## Gd3Te2Se [P-3m1, trigonal]
HSE06 hybrid DFT results
remark: not the ground state
unit cell volume: 168.5 Å³
number of formula units Z: 1
volume per atom: 28.08 Å³

## YMgPt2Ga2 [P-3m1, trigonal]
r2SCAN meta-GGA results
unit cell volume (Z = 1): 109.1 Å³